Computed values

## tetragonal Ta2Nb2CrN5 in I4mm
MACE-MPA-0 (machine-learned potential) results
remark: not the ground state
unit cell volume (20 atoms): 212.2 Å³

## hexagonal Ba3Si5 in P-62m
hybrid DFT (HSE06) results
volume of the conventional unit cell (8 atoms): 226.8 Å³

## orthorhombic HfZr3Ti2N6 in Amm2
MACE-MPA-0 (machine-learned potential) results
unit cell volume: 274.0 Å³
number of formula units Z: 2
volume per atom: 11.41 Å³

## monoclinic TaNbGe4 in P2
PET-MAD-S 1.6 (machine-learned potential) results
unit cell volume (18 atoms): 288.6 Å³

## orthorhombic MgSi2O5 in Cmcm
hybrid DFT (HSE06) results
volume of the conventional unit cell: 302.5 Å³
number of atoms in the cell: 32
volume per atom: 9.454 Å³

## tetragonal Pb4Sb2O in I4/mmm
DFT-PBE results
volume of the unit cell (14 atoms): 407.3 Å³

## tetragonal In2GaSb3 in I-4m2
DFT-PBE results
cell volume V: 407.8 Å³
number of atoms in the cell: 12
volume per atom: 33.99 Å³

## tetragonal TaFeGa5 in P4/mmm
DFT-PBEsol results
unit cell volume (7 atoms): 105.2 Å³
volume per atom: 15.02 Å³

## rhombohedral IrO3 in R-3c
DFT (r2SCAN) results
volume of the conventional unit cell (hexagonal axes): 257.8 Å³
number of atoms in the cell: 24
volume per atom: 10.74 Å³

## Th2Ni7RhP in Amm2
DFT (r2SCAN) results
volume of the unit cell (22 atoms): 320.8 Å³

## Fe2Pt6CuAg in Cm
DFT-PBEsol results
conventional cell volume: 285.4 Å³
number of formula units Z: 2

## rhombohedral Sr4SnSe5 in R-3m
PBEsol0 results
unit cell volume (hexagonal axes, 30 atoms): 878.1 Å³